* K3LaBi2O6 [P-3m1]: HSE06 hybrid DFT calculated lowest direct bandgap 4.39 eV, bandgap calculated with spin–orbit coupling (SOC) 4.14 eV, calculated minimum direct band gap with spin-orbit coupling 4.23 eV
* BiSrO$_3$ [C2/c]: HSE06 hybrid DFT calculated lowest direct bandgap 1.44 eV, bandgap calculated with spin–orbit coupling (SOC) 1.30 eV, calculated minimum direct band gap with spin-orbit coupling 1.35 eV
* Ni$_2$Ra$_2$CsF$_9$ [R3m]: HSE06 hybrid DFT calculated lowest direct bandgap 6.37 eV, bandgap calculated with spin–orbit coupling (SOC) 6.35 eV
* ReSnO$_4$Cl [Pmn2$_1$]: HSE06 hybrid DFT calculated lowest direct bandgap 3.61 eV, bandgap calculated with spin–orbit coupling (SOC) 3.55 eV, calculated minimum direct band gap with spin-orbit coupling 3.55 eV
* NdKSiS$_4$ [P2$_1$]: r²SCAN+rVV10 (remark: 4f levels left out) calculated lowest direct bandgap 3.04 eV
* Na4ZnMnO6 [C2]: HSE06 hybrid DFT calculated lowest direct bandgap 0.93 eV
* cation-ordered rock-salt lithium orthoniobate: HSE06 hybrid DFT calculated lowest direct bandgap 5.51 eV, bandgap calculated with spin–orbit coupling (SOC) 5.50 eV
* descloizite (lead zinc vanadate hydroxide): r²SCAN+U calculated lowest direct bandgap 3.17 eV, bandgap calculated with spin–orbit coupling (SOC) 3.09 eV